DFT results

Calculations on AgCd in Pm3̄m (in the MgAg lattice) with DFT (PBEsol) yield an elastic constant C44 of 64.91 GPa and a Poisson's ratio (Voigt–Reuss–Hill average) of 0.402.
Measurements on AlYO3 (perovskite structure, Pnma) find a longitudinal speed of sound of 8.12 km/s (polycrystal) and a transverse speed of sound of 4.57 km/s (polycrystal). With PET-OMAD-S (machine-learned potential), we obtain for AlYO3 in P3m1 an elastic constant C44 of 48.31 GPa, a Poisson's ratio (Voigt–Reuss–Hill average) of 0.328, a longitudinal sound speed in the polycrystalline material of 5.165 km/s, a transverse elastic wave velocity in the polycrystal of 2.613 km/s and an elastic Debye temperature θD of 382.4 K.